Computed values

Formula & Space group & Case & Method & Result \\
\hline
Sc2SnSe & R-3m & on the lattice of Sc2GeSe & r2SCAN-L & computed VBM–CBM gap 0.00 eV \\
double-layer VOBr$_2$ & - & - & r2SCAN+rVV10 & interlayer separation energy 0.242 J/m2; interlayer shear force constant per unit area 20.9 GPa/nm; vdW gap between facing atomic planes 2.81 angstrom \\
Ta3Mo & P21/m & - & r²SCAN & total DOS at the Fermi energy calculated with SOC 0.86 per eV per atom \\
LaN$_4$NbSr$_2$ & Pmn2$_1$ & calculated at 600 K & r²SCAN & median mean free path (MFP) of heat-conducting phonons 26 nm; v$_{median}$ of heat-carrying phonons 2.6 km/s; median τ of heat-carrying phonons 8.7 ps \\
As$_4$Cu$_4$Sr$_3$ & P$\bar{3}$m1 & - & r²SCAN & CIELAB lightness 69; CIE a* -8; color parameter b* 9; C* 12 \\
CoSe & - & sheet, two layers, parallel, Se over Se & rVV10 & density of states within about 0.2 eV of the Fermi energy 1.042 states/eV per atom; interlayer binding energy of the bilayer 0.396 J/m2 \\
AgInMgSe$_3$ & Cm & - & HSE06 + spin-orbit coupling & ratio of electrical conductivity to relaxation time along the highest-conductivity axis at 900 K without doping 0.0061 ×10¹⁸ per Ω m s; second-largest eigenvalue of the σ/τ tensor at zero doping and 900 K 0.0036 ×10¹⁸ per Ω m s; relaxation-time-normalized conductivity at 900 K (undoped, third-highest principal value) 0.0030 ×10¹⁸ per Ω m s \\
GdMoN$_3$ & C2/c & calculated at 300 K & r²SCAN & phonon thermal conductivity (κ$_{ph}$) 4.8 W m-1 K-1; κ$_{lat}$ without phonon-isotope scattering 4.9 W m-1 K-1; phonon thermal conductivity for a grain size of 100 nm 3.3 W m-1 K-1; phonon thermal diffusivity D$_{ph}$ 2.3 mm²/s; C$_V$ per unit volume 2.06 MJ/(m³ K); mode-heat-capacity-weighted average anharmonic linewidth as a percentage of frequency 2.0 \\